Crystal & Space group & Theory & Crystallographic density D$_x$ [g/cc] & Signed distance to the hull of all other phases (positive above) [meV/atom] & E$_{coh}$ per atom [eV atom⁻¹] \\
\hline
CaHg$_2$Te$_3$ & Cc, No. 9 & r2SCAN+rVV10 & 6.06 & 149 & 2.47 \\